Simulation summary

ScPuCl6 in #12 / r2SCAN+rVV10 / effective hole mass 12° away from the [101] direction: 35 m_e
KSbO2 in #15 / DFT (r2SCAN) / average Bader volume of K: 19.8 Å^3 / average Bader volume of Sb: 22.9 Å^3 / average Bader volume of O: 16.3 Å^3
Zr2Pd4Cu3 in #12 / DFT (r2SCAN) / ⟨ε2^inter⟩ (800–2500 nm): 28
WMn2P12 in #15 / DFT (r2SCAN) / EFG Vzz (W): -11.8 ×10²¹ V/m² / asymmetry parameter η of the W EFG tensor: 0.13 / EFG Vzz (Mn): -5.32 ×10²¹ V/m² / asymmetry parameter η of the Mn EFG tensor: 0.86 / magnitude of the Mn quadrupole coupling constant: 42.5 MHz / frequency of the uppermost Mn NQR line: 11.5 MHz
Pb2TiSnO6 in #123 / DFT (PBEsol) / average volume per atom: 12.8 Å3/atom
B2PSb in R3m, +3% biaxial strain in the (0001) plane / DFT (PBEsol) / energy relative to the unstrained structure: 24.49 meV/atom / avg. in-plane stress (+ = tension): 8.477 GPa
Y2CTe in R3m / DFT (r2SCAN) / plasma frequency: 0.48 eV / root-mean-square Fermi velocity: 2.36 ×10⁵ m/s / interconnect figure of merit ρλ: 548 ×10⁻¹⁶ Ω m² / minimum plasma frequency: 0.30 eV / ωp,max: 0.54 eV / product of bulk resistivity and mean free path (ρ0λ) along the optimal axis: 440 ×10⁻¹⁶ Ω m²
half-Heusler TaRuSb, conduction-band electrons / HSE06+SOC / highest power factor normalised by the relaxation time at 300 K with a Seebeck coefficient of magnitude no less than 100 microvolts per K: 7.2 ×10¹⁰ W/(m K² s) / highest power factor normalised by the relaxation time at 600 K with a Seebeck coefficient of magnitude no less than 100 microvolts per K: 23 ×10¹⁰ W/(m K² s)
TaMoS4 in #35 / r2SCAN+rVV10 / absolute local spin moment on Mo including SOC: 0.24 μ_B
Ba4CuAu3 in #25 / DFT (r2SCAN) (remark: metallic, and in good metals electrons carry most of the heat) / bulk/shear modulus ratio: 2.31 / compressional wave velocity: 2.49 km s⁻¹ / transverse sound velocity: 1.30 km s⁻¹ / average speed of sound: 1.46 km s⁻¹ / characteristic Debye temperature Θ: 135 K / κ_min: 0.27 W/mK
YCuSnSe3 in P21/m / DFT (r2SCAN) / VB1–VB2 splitting: 0.00 eV
Ba3ScRhO6 in #167 / DFT (r2SCAN) / C11: 189 GPa / C12: 85.1 GPa / C13: 60.5 GPa / C33: 245 GPa / C44: 48.8 GPa / C14: 6.2 GPa
MgWO3(TeO3) in R3 / r2SCAN+rVV10 / EFG Vzz (Mg): 0.27 ×10²¹ V/m² / asymmetry parameter η of the Mg EFG tensor: 0.00 / magnitude of the Mg quadrupole coupling constant: 1.29 MHz / frequency of the uppermost Mg NQR line: 0.387 MHz / EFG Vzz (W): 28.4 ×10²¹ V/m² / asymmetry parameter η of the W EFG tensor: 0.00
Bi2Sn2O7 in #12, under 12 GPa / DFT (PBEsol) / static dielectric constant ε0: 42.8
C10H8BiCl3N2 in #2 / r2SCAN+rVV10 / E_above_hull: 218 meV/atom / energy of cohesion: 4.86 eV/atom / crystal density: 2.51 g/cc / E_form (SOC): -0.186 eV/atom
BaSb2Te4 in #43 / r2SCAN+rVV10 / magnitude of the Sb quadrupole coupling constant: 149 MHz / frequency of the uppermost Sb NQR line: 42.8 MHz
Sr3AgBiO6 in #167 / DFT (r2SCAN) / n(Ag 4d) per atom summed over filled states: 9.9 / mean energy of the filled silver 4d states measured from the valence band edge: -2.01 eV / n(Bi 6s) per atom summed over filled states: 1.0 / mean energy of the filled bismuth 6s states measured from the valence band edge: -8.80 eV / n(Bi 6p) per atom summed over filled states: 1.1 / mean energy of the filled bismuth 6p states measured from the valence band edge: -4.14 eV
Sc3Ir7P4 in C2/m / DFT (r2SCAN) / Sc 3d contribution to N(EF) in states per eV per Sc atom: 0.38 / Ir 5d contribution to N(EF) in states per eV per Ir atom: 0.34 / P 3p contribution to N(EF) in states per eV per P atom: 0.16
VMn3Te8 in R-3m, sheet, 1 layer / hybrid DFT (HSE06) / magnetization M: 0.89 μ_B/atom
Cd2ZnTe2Se(310) surface in #36, CdTe-terminated, with CdZnTeSe beneath / r2SCAN+rVV10 / Cd surface-atom displacement along the outward normal, referenced to the slab center: -0.67 Å / Te surface-atom displacement along the outward normal, referenced to the slab center: 0.26 Å
Si3C2 in #8, biaxial ε∥ = +1.6%, (001) plane / MGGAC / near-Fermi-level density of states (DOS, window half-width ≈ 0.2 eV): 0.125 states/eV per atom
MnTiO3 in #12 / r2SCAN+U / shear modulus: 38.4 GPa / tensile modulus: 104 GPa / ν: 0.35 / crystal density: 4.27 g/cc / B: 102 GPa / universal elastic anisotropy index: 3.3 [lab value: MnTiO3 (LiNbO3 structure (MnTiO3 II), R3c): bulk modulus 158 GPa (isothermal); MnTiO3 (ilmenite, R-3): density 4.5 g/cm³]
Rb4PtO2 in #166 / r2SCAN+rVV10 / average volume per atom: 23.9 Å3/atom
SrGa4Ge3 in #123 / DFT (PBEsol) / enthalpy of formation: -0.14 eV/atom
C8H12MnN10O2 in Cc / r2SCAN+rVV10 shifted to the HSE06 gap / photon energy at which the direct absorption coefficient reaches 1 μm⁻¹: 4.47 eV / computed absorption onset relative to the band gap: 0.01 eV / photon energy at which the direct absorption coefficient reaches 10 μm⁻¹: 5.99 eV / coefficient of direct absorption for 589 nm light: 0.00 per μm / maximum theoretical PV efficiency for a 0.5-micrometer-thick absorber (direct absorption only): 0.0 %
trigonal SnS2(0001)/orthorhombic Ca2SnO4(010) interface / r2SCAN+rVV10 with HSE06 band edges / valence band offset ΔEv (positive if lower in Ca2SnO4): -0.287 eV / conduction band offset ΔEc (positive if lower in Ca2SnO4): -2.48 eV
HfGa2Al3 in #115 / DFT (r2SCAN) / average Bader volume of Hf: 16.0 Å^3 / average Bader volume of Ga: 23.7 Å^3 / average Bader volume of Al: 14.5 Å^3
EuIrAgH6 in #216 / DFT (r2SCAN) / site-projected magnetic moment of Eu: 6.70 μ_B
chalcopyrite CdGeAs2 / r2SCAN+rVV10 / linear thermal expansion coefficient αa at 300 K: 8.6 10⁻⁶/K / coefficient of linear thermal expansion (CLTE) parallel to b at 300 K: 8.6 10⁻⁶/K / linear thermal expansion coefficient along the c axis at 300 K: 1.1 10⁻⁶/K
Tl2PbHfSe4 in C2/c / r2SCAN+rVV10 / electron DOS mass mde: 0.31 m_e / effective density of states at the conduction band edge at 300 K: 4.3e+18 per cm³ / E_CB2 − E_CB1: 0.69 eV / hole effective mass mh*: 0.32 m_e / mh* (DOS): 0.34 m_e / effective density of states in the valence band at 300 K: 5e+18 per cm³
La3MgAlS7 in #173, Zr substitutional on La / r2SCAN with HSE06 band edges / 0–0 transition energy for hole capture starting from charge state 0: 2.26 eV / relaxation energy E_rel (hole capture, initial charge 0): 0.44 eV / average phonon energy for hole capture in charge state 0: 33 meV / HR factor S, lower limit (h⁺ capture, charge state 0): 13.2 / classical barrier for nonradiative hole capture in charge state 0: 1.90 eV / emission peak energy for radiative hole capture in charge state 0: 1.82 eV
BaBi2F12 in #2, conduction-band electrons / HSE06+SOC / maximum PF/τ at 300 K: 3.8 ×10¹⁰ W/(m K² s) / maximum PF/τ at 600 K: 9.4 ×10¹⁰ W/(m K² s) / maximum PF/τ at 900 K: 14 ×10¹⁰ W/(m K² s)